First-principles data

Formula & Space group & System & Method & Remark & Result \\
\hline
HfGe2 on GaP(001) & - & - & r2SCAN with HSE06 band edges & this method failed a lab check: a barrier's change between two contacts on one III–V crystal; this method failed a lab check: a barrier's change between two nitrides or other such compounds on Si or Ge & n-type Schottky barrier 0.97 eV; p-type Schottky barrier 1.26 eV \\
SrTe3O8 & P42/m & Cl on O's site, site 8k at 0.19 0.59 0.19 & DD-RSH-CAM & - & E(-/+) - E_VBM 3.13 eV; E_CBM - E(-/+) 1.41 eV \\
C14H15N5O6 & Pc, monoclinic & - & r2SCAN+rVV10 & - & n(N 2p) per atom summed over filled states 3.1; occupied N 2p band center relative to the valence band maximum -5.38 eV \\
Sn3Sr5 & I4/mcm, tetragonal & - & r2SCAN + spin-orbit coupling & The undoped crystal's own electrons and holes change the coefficient by 10 μV/K or more up to 10²¹ per cm³ at 300 K, up to 10²¹ at 600 K and up to 10²¹ at 900 K, and the second set's often at heavier doping and lower temperature too. Those values, of which some even have their sign reversed, hang on the overlap, and on giving electrons and holes the same relaxation time. r2SCAN can close a real gap. HSE06 gives these bands no gap & Seebeck coefficient S of the undoped material at room temperature -9 μV/K; Seebeck coefficient S of the undoped material at 600 K -47 μV/K; Seebeck coefficient S of the undoped material at 900 K -66 μV/K \\
B2NiW2 & Immm, orthorhombic & - & r2SCAN + spin-orbit coupling & The undoped crystal's own electrons and holes change the coefficient by 10 μV/K or more up to 10²¹ per cm³ at 300 K, up to 10²¹ at 600 K and up to 10²¹ at 900 K, and the second set's often at heavier doping and lower temperature too. Those values hang on the overlap, and on giving electrons and holes the same relaxation time. r2SCAN can close a real gap. HSE06 gives these bands no gap & intrinsic σ/τ along the a axis at room temperature 120 ×10¹⁸ per Ω m s; intrinsic σ/τ along the a axis at 600 K 130 ×10¹⁸ per Ω m s; intrinsic σ/τ along the a axis at 900 K 140 ×10¹⁸ per Ω m s; undoped conductivity σ along lattice vector b divided by scattering time τ at room temperature 110 ×10¹⁸ per Ω m s; undoped conductivity σ along lattice vector b divided by scattering time τ at 600 K 120 ×10¹⁸ per Ω m s; undoped conductivity σ along lattice vector b divided by scattering time τ at 900 K 140 ×10¹⁸ per Ω m s \\
CuNiO2 & C2/m, monoclinic & +1% (001) biaxial strain & hybrid DFT (HSE06) & doubtful & maximum local spin moment 1.667 Bohr magnetons \\
F8Na3U & I4/mmm, tetragonal & - & r2SCAN+U & - & site-projected magnetic moment of U 0.86 Bohr magnetons \\
Ca2GaO6Rh & P21/c, monoclinic & - & DFT (r2SCAN) & - & spontaneous magnetization 0.21 T; spin polarization P at the Fermi energy -100 % \\